[r²SCAN] Y7In3N2 (Cmmm): volume of the conventional unit cell = 557.0 Å³, number of formula units Z = 2
[PBEsol] RuAl3 (P63/mmc): volume of the conventional unit cell (8 atoms) = 121.4 Å³
[PBEsol] CaZn2S2Se (Imm2): volume of the conventional unit cell = 278.6 Å³, number of formula units Z = 2
[r²SCAN] LaCoNi (Imma): volume of the conventional unit cell (12 atoms) = 197.9 Å³, volume per atom = 16.49 Å³
[r²SCAN] RePt2 (P-3m1): volume of the conventional unit cell (Z = 1) = 44.97 Å³
[r²SCAN] ZrGe (Pnma): volume of the conventional unit cell = 150.4 Å³, number of atoms in the cell = 8
[PBE] TbCo3As (P4/nmm): volume of the conventional unit cell (Z = 2) = 152.0 Å³
[PBE] Al2NP (R3m): volume of the conventional unit cell (hexagonal axes) = 183.3 Å³, number of atoms in the cell = 12
[r²SCAN] Mg2Ti3N5 (P-1): volume of the conventional unit cell = 193.0 Å³, number of formula units Z = 2, volume per atom = 9.650 Å³
[B3LYP] LaAlS3 (R-3c): volume of the conventional unit cell (hexagonal axes) = 635.8 Å³, number of formula units Z = 6
[PBEsol] LaPd4Sn2 (I4/mcm): volume of the conventional unit cell = 546.6 Å³, number of formula units Z = 4, volume per atom = 19.52 Å³
[N12] TaNbW4 (P-1): volume of the conventional unit cell = 195.6 Å³, number of formula units Z = 2